Crystal, Space group, Method, Remark, Result
CrWSb4, I422, r²SCAN, another spin order may be lower, magnetic moment 3.00 μB per formula unit
Co-Ag-Cu-Ru compound Co2Ag2CuRu, "C2/m, #12", HSE06, another spin order may be lower, net magnetisation per formula unit 5.90 Bohr magnetons
Mg-Mn-Al compound MgMn2Al, "Fm-3m, #225", r²SCAN, -, total magnetic moment per formula unit 7.21 μB
LaNbO3(O2), "P2_1/c, #14", r2SCAN+rVV10, -, total spin moment 0.00 μB per formula unit
sodium europium indium sulfide (NaEu2InS4), "I-42m, #121", r2SCAN+rVV10, the magnetic order is undecided, total magnetic moment per formula unit 14.0 μB
Ru-Rh compound Ru5Rh, "Cm, #8", r²SCAN, -, magnetic moment 0.00 μB per formula unit
Pb2TeO5, C2/c, HSE06+D3, -, magnetic moment per formula unit 0.00 μB
gallium tin oxide (Ga2SnO3), "P-1, #2", r2SCAN+rVV10, -, total magnetic moment 0.00 μB/formula unit
Co-Ag-Al compound CoAg2Al5, "P-3m1, #164", PBE, another spin order may be lower, magnetic moment 0.64 μB/formula unit
CrSn12, Im-3, AM05, another spin order may be lower, total magnetic moment per formula unit 3.24 μB
sodium lithium tin sulfide (NaLiSn2S5), "Ama2, #40", r²SCAN, -, net moment 0.00 μB/formula unit
Zr-Cr-Mn compound Zr4Cr3Mn5, "P6_3/mmc, #194", PBE, another spin order may be lower, net magnetic moment 3.35 μB per formula unit
Ba-Rh-In compound BaRhIn2, "Cmcm, #63", r²SCAN, -, net moment 0.00 μB/formula unit
RuCo2Cu4Au2, Immm, HSE06, another spin order may be lower, total magnetic moment 6.20 μB per formula unit
Hf-Mo-Sn compound HfMoSn4, "I4/mcm, #140", r²SCAN, -, net magnetic moment 0.00 μB per formula unit
Y6Te5Se, "C2/m, #12", r²SCAN, -, net magnetic moment 0.00 μB/formula unit
indium gallium nitride (InGa3N4), "Cm, #8", r2SCAN+rVV10, -, magnetic moment 0.00 μB per formula unit
Mn2TlAsTe, "I4mm, #107", HSE06, -, magnetic moment 0.00 μB per formula unit
LiSnSe2, R-3m, r2SCAN+rVV10, -, M_tot 0.00 μB per formula unit
LaCuOS, "P4/nmm, #129", r²SCAN, -, magnetic moment 0.00 μB/formula unit
yttrium gallium iodide (Y2GaI2), "P-3m1, #164", r2SCAN+rVV10, -, net moment per formula unit 0.00 μB
PrRu4P12, Im-3, PBE0, 4f moments left out, M_tot 0.59 μB per formula unit
Fe-Co-Pt compound FeCo2Pt, "P4/mmm, #123", optB88-vdW, -, net magnetic moment 6.39 μB/formula unit
CuMg2IrO6, P21/c, r2SCAN+U, -, total magnetic moment 0.00 μB per formula unit